First-principles data

## Mg2NiCu3 [#166]
EAM (force field) results
lowest optical phonon at the zone centre (negative if imaginary): 82.83 cm⁻¹

## LiCa2AgBr6 [#146], ε_[1-100] = +4.5%, uniaxial
PBEsol+D3 results
lowest optical phonon at the zone centre (negative if imaginary): 41.56 cm⁻¹

## Al5P3As2 [#5]
PET-MAD-S 1.6 (machine-learned potential) results
lowest optical phonon at the zone centre (negative if imaginary): 132.0 cm⁻¹

## PbGe2SSeTe [#107]
PET-MAD-S 1.6 (machine-learned potential) results
lowest optical phonon at the zone centre (negative if imaginary): -135.0 cm⁻¹

## Ni2MoWGe4Si4 [#21], using the Ti2MoWGe4Si4 cell parameters
r2SCAN results
remark: doubtful: the cells may differ in a second way, such as a distortion that only some of them made, so their differences needn't come from the stated change
lowest optical phonon at the zone centre (negative if imaginary): -110.3 cm⁻¹

## Ag2In2S3Se [#5]
HSE06 results
lowest optical phonon at the zone centre (negative if imaginary): 34.85 cm⁻¹

## WC-type RuB, biaxial ε∥ = -2%, (10-10) plane
r2SCAN results
lowest optical phonon at the zone centre (negative if imaginary): 572.8 cm⁻¹

## Ba2Cd2Au4LiZn [#21]
r2SCAN results
lowest optical phonon at the zone centre (negative if imaginary): 32.69 cm⁻¹